Simulation summary

Formula; Space group; Theory; Remark; Bulk/shear modulus ratio; P-wave velocity VP [km/s]; Shear sound velocity [km/s]; Mean sound velocity vm [km/s]; θ_Debye [K]; Minimal lattice thermal conductivity (k_min) [W/(m K)]
orthorhombic AlIn2Mg3; Cmmm; r²SCAN; metallic, and in good metals electrons carry most of the heat; 2.05; 4.45; 2.42; 2.70; 289; 0.67
orthorhombic Ta2NiO6; Pbcn; r²SCAN+U; -; 2.06; 5.78; 3.14; 3.50; 466; 1.3